Simulation summary

InGaAlN₃ (No. 8) by GGA-PBEsol -> mean electron mass 0.16 electron masses
CaMo₃(BO₃)₄ (No. 5) by r²SCAN+U -> mean electron mass 7.30 electron masses
KNa₂SbSeS₃ (No. 8) by r²SCAN -> mean electron mass 1.01 electron masses
ZnSn₂F₆ (No. 14) by r²SCAN -> mean electron mass 1.30 electron masses
cubic rubidium hexaiodotellurate(IV) by r²SCAN+rVV10 -> mean electron mass 0.27 electron masses
Ba₂SrO₃ (No. 71) by GGA-PBEsol -> mean electron mass 0.50 electron masses
Na3Np2PuS6 (C2/m) by r²SCAN -> mean electron mass 2.70 electron masses
RbK₂IrH₆ (No. 225) by r²SCAN -> mean electron mass 0.52 electron masses
K₅BrO₆ (No. 12) by r²SCAN -> mean electron mass 0.67 electron masses
cubic zirconium oxide by r²SCAN -> mean electron mass 1.00 electron masses
Ag₂TeBr₆ (No. 148) by r²SCAN+rVV10 -> mean electron mass 2.20 electron masses
SrLaAlGeO6 (F-43m) by r²SCAN, without spin-orbit coupling, over all directions -> mean electron mass 0.38 electron masses
K₂BaSnI₆ (No. 146), under 2 GPa pressure by r²SCAN -> mean electron mass 1.16 electron masses
LiNbO3-type zinc tin trioxide, -0.75% isotropic strain within the (112̄0) plane by GGA-PBEsol -> mean electron mass 0.19 electron masses
K4NaCl5 (R-3m) by r²SCAN+rVV10 -> mean electron mass 0.45 electron masses
PtSnSe (Pca21) by r²SCAN -> mean electron mass 0.18 electron masses
Ge2TeI2 (R-3m) by r²SCAN+rVV10 -> mean electron mass 0.60 electron masses
SrSiNb₂O₈ (No. 12) by r²SCAN (remark: doubtful) -> mean electron mass 1.99 electron masses
C₁₁H₁₁N₅O₅ (No. 2) by r²SCAN+rVV10 -> mean electron mass 5.10 electron masses
Na₂Ca₂AsP (No. 115) by GGA-PBEsol (remark: doubtful) -> mean electron mass 0.35 electron masses
Ag₃NbSe₃Te (No. 160) by MGGAC -> mean electron mass 1.31 electron masses
CsLi₂Sb (No. 59) by r²SCAN -> mean electron mass 0.28 electron masses
Bi₂ZrS₅ (No. 63) by r²SCAN+rVV10 -> mean electron mass 0.78 electron masses
CaGeBr₄ (No. 5) by r²SCAN+rVV10 -> mean electron mass 0.59 electron masses
IrBiSe (P213), +1.6% uniaxial strain along [111], other dimensions held by MS1 -> mean electron mass 0.37 electron masses
Li3RhO3 (R-3) by r²SCAN -> mean electron mass 4.20 electron masses
PbIBr2 (C2/m) by r²SCAN+D3(BJ) -> mean electron mass 1.01 electron masses
LaAuOS (No. 67) by GGA-PBEsol -> mean electron mass 0.30 electron masses
LaMnAsO6 (P312) by r²SCAN -> mean electron mass 1.23 electron masses
GaAl₅Sb₃As₃ (No. 156) by mBEEF -> mean electron mass 0.09 electron masses
In2(C2O4)3·6H2O (P21/c) by r²SCAN+rVV10 -> mean electron mass 7.10 electron masses
InSbS₃ (No. 12) by LDA -> mean electron mass 0.45 electron masses